Calculations on cubic spinel cobalt ferrite with r²SCAN+U yield a cell volume of 604.2 Å³, a number of formula units Z of 8 and a volume per atom of 10.79 Å³. With r²SCAN+rVV10, we obtain for KLuTe2 (#166) a cell volume (hexagonal axes) of 404.3 Å³ and a number of formula units Z of 3.